Calculated properties

Formula & Space group & Theory & Result \\
\hline
MgO & - & rigid-ion Morse (force field) & unit cell volume 76.24 Å³; number of atoms in the cell 8 \\
SrRuGa & P4/nmm & HSE06 & unit cell volume (6 atoms) 144.9 Å³; volume per atom 24.16 Å³ \\
paraelectric LiNbO3 & R-3c & SevenNet-l3i5 (machine-learned potential) & unit cell volume (hexagonal axes, Z = 6) 334.4 Å³; volume per atom 11.15 Å³ \\
CMo$_{2}$NTi$_{4}$ & P-3m1, No. 164 & PET-MAD-S 1.6 (machine-learned potential) & unit cell volume (8 atoms) 106.3 Å³ \\
ZrMoS4 & Pmmn & rVV10 & unit cell volume 245.0 Å³; number of formula units Z 2 \\
Ag2Ni & P-3m1 & SOGGA11 & unit cell volume (Z = 1) 48.18 Å³ \\
Hf$_{4}$Te$_{5}$Tl & P-6m2, No. 187 & r²SCAN+rVV10 & unit cell volume 252.8 Å³; number of atoms in the cell 10 \\
I$_{6}$SrTh & P-31c, No. 163 & r²SCAN+rVV10 & unit cell volume 731.5 Å³; number of atoms in the cell 16 \\
FeGa2Si & P63/mmc & PET-OMat-S (machine-learned potential) & unit cell volume (8 atoms) 111.0 Å³; volume per atom 13.88 Å³ \\
AlC$_{2}$Ta$_{5}$ & P-6m2, No. 187 & r²SCAN & unit cell volume (Z = 1) 117.9 Å³ \\
Ag$_{4}$S$_{7}$Si$_{2}$Zn & Cc, No. 9 & HSE06 & unit cell volume (Z = 4) 1197 Å³; volume per atom 21.37 Å³ \\
rock-salt BaO & - & r²SCAN0 & unit cell volume 168.2 Å³; number of formula units Z 4 \\
Au$_{2}$GeTe$_{4}$Zn & I-4, No. 82 & r²SCAN & unit cell volume 478.5 Å³; number of formula units Z 2; volume per atom 29.90 Å³ \\
Co$_{4}$Fe & I4/mmm, No. 139 & PBE & unit cell volume 110.6 Å³; number of formula units Z 2 \\
CHf$_{3}$N$_{2}$ & Cmcm, No. 63 & r²SCAN & unit cell volume 285.4 Å³; number of formula units Z 4 \\
AgCs$_{2}$F$_{5}$ & F222, No. 22 & r²SCAN & unit cell volume 707.5 Å³; number of formula units Z 4; volume per atom 22.11 Å³ \\
FeNb$_{2}$O$_{6}$ & P1, No. 1 & r²SCAN+U & unit cell volume 102.3 Å³; number of atoms in the cell 9 \\
O$_{3}$SrZr & Imma, No. 74 & PBEsol & unit cell volume (Z = 4) 273.5 Å³ \\
Li$_{5}$NbO$_{5}$ & C2/m, No. 12 & r²SCAN & unit cell volume 212.5 Å³; number of formula units Z 2 \\
Au$_{4}$CsP$_{2}$Rb & I-4m2, No. 119 & rev-vdW-DF2 & unit cell volume 529.5 Å³; number of formula units Z 2 \\
CaIn$_{9}$Ir$_{2}$ & P6/mmm, No. 191 & PBEsol & unit cell volume 283.0 Å³; number of formula units Z 1 \\
CoCsSe$_{3}$Ti & P2$_{1}$/m, No. 11 & r²SCAN+rVV10 & unit cell volume 303.1 Å³; number of formula units Z 2 \\
In8P2As4BiSb & I-42m & PBEsol & unit cell volume 938.8 Å³; number of formula units Z 2 \\
CdMgSSe & P3m1, No. 156 & PBEsol & unit cell volume 101.6 Å³; number of formula units Z 1; volume per atom 25.40 Å³ \\